Formula  Method  Fraction of the phonon thermal conductivity carried by interband tunneling at 600 K (r2SCAN BTE) [%]  Highest-to-lowest directional ratio of lattice thermal conductivity κ_l at 600 K obtained by solving the BTE with r2SCAN force constants  600 K lattice thermal conductivity (LTC) in the lowest-κ direction from r2SCAN Boltzmann transport calculations [W/(m K)]  Average frequency-normalised phonon linewidth at 600 K (Boltzmann transport, r2SCAN) [%]  avg. lattice thermal conductivity (LTC) at 600 K with the r2SCAN meta-GGA [W/(m K)]
NaCl-type SrO  Boltzmann equation in r²SCAN  3.00  1.00  5.91  6.80  5.91